Computed values

compound & space group & system & method & remark & result \\
\hline
Ta$_5$Al$_3$ & C2/m & - & DFT (r2SCAN) & - & resistivity–mean free path product along the worst axis 29.3 ×10⁻¹⁶ Ω m² \\
Ba$_2$Sc$_2$Si$_2$O & I4/mmm & - & DFT (r2SCAN) & - & E$_f$ -1.43 eV per atom \\
TlScIn$_2$F$_6$ & R$\bar{3}$ & - & DFT (r2SCAN) & - & E$_f$ -2.79 eV per atom \\
Ta$_2$Sn$_2$S$_7$Se & P3m1 & +3% [11$\bar{2}$0]/[1$\bar{1}$00] shear strain & rVV10 & - & DOS near E$_F$ (about ±0.4 eV) 0.345 states/eV per atom; strain energy E$_s$ 2.877 meV/atom; shear stress τ 1.424 GPa \\
Tl$_2$GeBr$_3$Cl$_2$I & Cm & - & PET-OMat-S (machine-learned potential) & - & E$_f$ -0.85 eV per atom \\
Ca2Fe2Ge2N & C2/m & - & DFT (PBEsol) & - & E$_f$ -0.67 eV per atom \\
PaTc$_2$Al & P4/mmm & - & DFT (r2SCAN) & - & real dielectric function ε$_1$(633 nm) 7.9; imaginary part of the relative permittivity at 633 nm 22 \\
La$_4$TiO$_4$Se$_4$ & C2/m & electron carriers & r²SCAN+SOC & The undoped crystal's own electrons and holes change the coefficient by 10 μV/K or more up to 10¹⁸ per cm³ at 600 K and up to 10¹⁹ at 900 K, and the second set's often at heavier doping and lower temperature too. Those values hang on the gap, and on giving electrons and holes the same relaxation time. r2SCAN usually makes a gap too narrow. HSE06 gives these bands a gap of 1.42 eV & maximum power factor divided by relaxation time at 300 K 15 ×10¹⁰ W/(m K² s) \\